1. ScAlTe₃ (Ama2, no. 40): r2SCAN+rVV10 (remark: the crystal is unstable) energy liberated on incorporation of O₂ 9.84 eV per molecule
2. Ru₃Ir₇ (C2/m, no. 12), species: O2: r2SCAN meta-GGA energy liberated on incorporation of O₂ 3.51 eV per molecule, O₂ mass uptake (step 1) 3.1 %